First-principles data

r²SCAN gives Ag2Al (Cmcm) a unit cell volume (12 atoms) of 197.0 Å³ and a volume per atom of 16.42 Å³.

r²SCAN gives Ca2O5Ti2 (Pmmm) a unit cell volume (9 atoms) of 113.6 Å³ and a volume per atom of 12.62 Å³.

PBEsol predicts that CN3Ru2Ta2 (Pmm2) has a unit cell volume of 81.00 Å³ and a number of formula units Z of 1.

MACE-MPA-0 (machine-learned potential) gives Sc2Se3 (Fddd) a unit cell volume (80 atoms) of 1964 Å³.

PBEsol predicts that AuBa2Sb (Fm-3m) has a unit cell volume of 534.9 Å³ and a number of atoms in the cell of 16.

AM05 gives AuHf2 (I4/mmm) a unit cell volume of 118.5 Å³, a number of formula units Z of 2 and a volume per atom of 19.75 Å³.

LDA predicts that Ba2O3Sr (Cmcm) has a unit cell volume of 439.4 Å³ and a number of atoms in the cell of 24.

HSE06 predicts that AlAs2Ga3In2P4 (C2) has a unit cell volume of 549.8 Å³ and a number of formula units Z of 2.

PBE+U predicts that Mn3O2F4 (P42/mnm) has a unit cell volume of 224.1 Å³, a number of formula units Z of 2 and a volume per atom of 12.45 Å³.

HSE06 gives K2P2Rb2Zn (R-3m) a unit cell volume (hexagonal axes) of 771.8 Å³ and a number of atoms in the cell of 21.

PBE gives O6TiZr2 (P-3m1) a unit cell volume of 94.81 Å³ and a number of formula units Z of 1.

LDA gives Hf4PdSbTi2 (Pm) a unit cell volume of 146.0 Å³, a number of formula units Z of 1 and a volume per atom of 18.24 Å³.

r²SCAN predicts that Si4TiVZr2 (Pm) has a unit cell volume (Z = 1) of 126.8 Å³ and a volume per atom of 15.85 Å³.

r²SCAN gives CoGeHo (Pnma) a unit cell volume of 207.8 Å³, a number of formula units Z of 4 and a volume per atom of 17.32 Å³.

LDA gives Rb3ClBr2 (P-3m1) a unit cell volume (6 atoms) of 212.9 Å³.

r2SCAN+rVV10 gives BiCoLa2Zn (P4/mmm) a unit cell volume (Z = 1) of 127.2 Å³ and a volume per atom of 25.45 Å³.

r²SCAN gives CaPt2Si2 (I4/mmm) a unit cell volume (Z = 2) of 174.3 Å³.

PBEsol predicts that CaSeTeZn (P3m1) has a unit cell volume (Z = 1) of 126.2 Å³.

vdW-DF gives Cd2RuTi3 (P4/mmm) a unit cell volume of 108.9 Å³ and a number of formula units Z of 1.

PET-OMat-S (machine-learned potential) predicts that Co2Pd2Si (Cmmm) has a unit cell volume (Z = 2) of 137.6 Å³.

r2SCAN+rVV10 predicts that Bi2In2Se5 (P-3m1) has a unit cell volume (9 atoms) of 244.3 Å³.

MACE-MPA-0 (machine-learned potential) gives Ag2BiCl6Tl (R3) a unit cell volume (hexagonal axes, 30 atoms) of 895.8 Å³ and a volume per atom of 29.86 Å³.

PBEsol predicts that CuC6 (P6/mmm) has a unit cell volume (7 atoms) of 60.46 Å³.

PBEsol gives CuMnPt6 (I4/mmm) a unit cell volume (16 atoms) of 229.6 Å³ and a volume per atom of 14.35 Å³.

MS2 gives Bi6O12Te (R-3) a unit cell volume (hexagonal axes) of 874.4 Å³ and a number of atoms in the cell of 57.

CHGNet 0.3.0 (machine-learned potential) predicts that S (Pm-3m) has a unit cell volume (1 atom) of 16.83 Å³.

LDA predicts that I (I4/mmm) has a unit cell volume of 71.50 Å³, a number of atoms in the cell of 2 and a volume per atom of 35.75 Å³.

PET-OMAD-S (machine-learned potential) gives Pt4Si3SnTi4 (I-42m) a unit cell volume (24 atoms) of 415.1 Å³.

r2SCAN+D4 gives BFO (Pmn2_1) a unit cell volume (Z = 2) of 52.38 Å³.

WC gives Cl4FeLi (Cmmm) (remark: not the ground state) a unit cell volume of 247.8 Å³ and a number of formula units Z of 2.

r2SCAN+rVV10 predicts that HfS2 (R-3m) has a unit cell volume (hexagonal axes, Z = 3) of 206.0 Å³.

HSEsol predicts that ilmenite BiNaO3 (R-3) has a unit cell volume (hexagonal axes, 30 atoms) of 419.4 Å³ and a volume per atom of 13.98 Å³.